## Mg6ZnSe3Te4 in R3m
r²SCAN-L results
remark: doubtful: it includes the strain energy of another functional's geometry
formation energy: -1.07 eV per atom

## Ca2Mg3Zn4 in C2/m
DFT-r2SCAN results
volume: 22.0 Å³ per atom

## HfSn2S6 in C2/m
HSE06+D3(BJ) results
calculated smallest direct gap: 2.007 eV

## SrIrIn2Ga2 in Pmma
DFT-r2SCAN results
states at the Fermi level: 0.23 per eV per atom

## Na4NiO4 in P-1
r²SCAN+U results
volume: 13.4 Å³ per atom

## BaMn2O3 in Immm
r²SCAN+U and HSE06 results
electronic permittivity: 4.27
ionic permittivity: 14.3
refractive index: 2.07
birefringence: 0.017
reflectance below the gap: 0.121
electronic polarisability: 10.6 Å³ per formula unit

## Rb2LiPa2Se6 in C2/m
r²SCAN+rVV10 results
nearest neighbours (Pa–Se): 2.80 Å
nearest neighbours (Li–Se): 2.92 Å
nearest neighbours (Rb–Se): 3.42 Å

## Ca2HfO4 in Pbam, mobile holes (h⁺)
r²SCAN + SOC results
highest power factor over relaxation time (300 K): 12 ×10¹⁰ W/(m K² s)
highest power factor over relaxation time (600 K): 21 ×10¹⁰ W/(m K² s)
highest power factor over relaxation time (900 K): 26 ×10¹⁰ W/(m K² s)